Computed values

r2SCAN+rVV10 predicts that trigonal Sc2C(01-11)/rhombohedral AgInO2(01-12) has a shortest distance across the interface of 2.02 Å and an interfacial dipole shift of -1.09 eV.
r2SCAN+rVV10 gives Pd(001) on top of TiO2-terminated BaTiO3(001) (cubic perovskite type) a film–substrate separation of 2.11 Å.
r2SCAN gives Na3BeAlSi2O8 (P21212) (at 600 K) a phononic part of the thermal conductivity for heat flow along the crystallographic a axis of 2.8 W m⁻¹ K⁻¹, a lattice thermal conductivity along the b axis of 2.6 W m⁻¹ K⁻¹ and a lattice part of the thermal conductivity along c of 2.2 W m⁻¹ K⁻¹.
r2SCAN predicts that LiBC4N4 (lithium tetracyanoborate) (P-43m) has an atomic volume of 16.6 Å³/atom.
r2SCAN+rVV10 predicts that Ba3P2 (barium phosphide) (P-3m1) has a barium 5p occupation number per atom of 6.0, a mean energy of the filled barium 5p states measured from the valence band edge of -13.34 eV, a phosphorus 3p occupation number per atom of 5.0 and a mean energy of the filled phosphorus 3p states measured from the valence band edge of -1.07 eV.
r2SCAN+rVV10 gives cubic SrS(100)/cubic CdS(110) a W_sep of 0.443 J/m2, a shortest distance across the interface of 2.70 Å and an interfacial dipole shift of -1.25 eV.
HSE06 gives a Rb2Zn3S4(010) slab (Ibam) (Zn-terminated, with 2 S beneath, from the bulk band edges) an E_vac − E_CBM of 2.05 eV.
r2SCAN+rVV10 gives Hg(ClO3)(OH) (Pbcm) a hole effective mass along c of 2.2 m_0, a hole effective mass along the b axis of 3.5 m_0 and an a-axis hole effective mass of 8.1 m_0.